AsPSnZn (space group #9)
functional: r²SCAN
remark: signs depend on the cell's orientation
piezo coefficient d11: -0.4 pC/N
piezo coefficient d12: -0.1 pC/N
piezo coefficient d13: -0.1 pC/N
piezo coefficient d15: 1.2 pC/N
piezo coefficient d24: -1.2 pC/N
piezo coefficient d26: 0.8 pC/N

Ag2HgSiTe3Se (space group Cm)
functional: r2SCAN+rVV10 and r2SCAN
remark: signs depend on the cell's orientation
piezo coefficient d11: -51.8 pC/N
piezo coefficient d12: 14.4 pC/N
piezo coefficient d13: 31.2 pC/N
piezo coefficient d15: 5.2 pC/N
piezo coefficient d24: -9.1 pC/N
piezo coefficient d26: 2.8 pC/N

BiFMgO2 (space group #99)
functional: r²SCAN
remark: signs depend on the cell's orientation
piezo coefficient d15: 50.8 pC/N
piezo coefficient d31: -3.6 pC/N
piezo coefficient d33: 25.6 pC/N

MgO6Rh2Sn (space group #146)
functional: r²SCAN
remark: signs depend on the cell's orientation
piezo coefficient d11: -0.2 pC/N
piezo coefficient d14: -0.2 pC/N
piezo coefficient d15: -2.7 pC/N
piezo coefficient d22: -1.3 pC/N
piezo coefficient d31: -1.8 pC/N
piezo coefficient d33: 3.7 pC/N